Computed values

Compound	Symmetry	Theory	D(EF) [per eV per atom]
K3Cd2RhO6	C2/m	r2SCAN	0.17
WNi4P16	C2/c	r2SCAN	0.39
Sc2ZrRu5B2	P4/mbm	r2SCAN	0.65
Ba5BiI5	C2/m	r2SCAN+rVV10	0.43
Ca3Au2Zn9	Immm	r2SCAN	0.36
Ta4FeGe	P4/mcc	r2SCAN	0.57
K2Ni2CrSe4	C2/m	r2SCAN	0.27
SrMg2Au2In	P-3m1	r2SCAN	0.36
BaPd2PtAs2	I4/mmm	r2SCAN	0.41
Sr3Pt4Sn4	I-43m	r2SCAN	0.63
ScPd6Cu	P4/mmm	r2SCAN	0.88
Fe3RhSb8	P2/m	r2SCAN	0.28
TiGeAs	P4/nmm	r2SCAN	0.35
Sc6Bi2As	P-62m	r2SCAN	0.55
SrSn2Bi2	P2_1/m	r2SCAN+rVV10	0.36
V11Ga	Immm	r2SCAN	1.19